Computed values

amorphous Fe71Zr14Co9Si6 by r²SCAN (remark: a learned potential made the glass; some cells are partly ordered) → material density 7.40 g/cc
Ba$_{2}$YS$_{3}$ [C2/m] by r2SCAN+rVV10 → root-mean-square displacement of sulfur atoms along a at 298 K 0.094 Å, √⟨u_b²⟩ of S at 298 K 0.094 Å, u$_{rms}$ of S along c at 298 K 0.092 Å
HgSiI2F6 [P-1] by r²SCAN → average volume per atom 18.4 Å³/atom
MoS$_{2}$Br$_{12}$ [C2/m] by r2SCAN+U+rVV10 → spacing between the uppermost valence band and the next one of like spin 0.10 eV